Computed values

As1 Mo1 P1 Ta1 in Imm2, no. 44 | DFT (PBEsol) | ν_H: 0.269 | aggregate compressional wave velocity V_P: 5.991 km s⁻¹ | isotropic aggregate V_S: 3.367 km s⁻¹ | θ_D from the mean sound velocity: 446.6 K
LiVCoAl in F-43m | vdW-DF-cx | ν_H: 0.234 | aggregate compressional wave velocity V_P: 7.272 km s⁻¹ | isotropic aggregate V_S: 4.283 km s⁻¹ | θ_D from the mean sound velocity: 621.6 K